Calculated properties

Formula	Space group	Functional	Formation energy [eV per atom]
Pb2Mn2O5	Pnma	r2SCAN+U	-1.66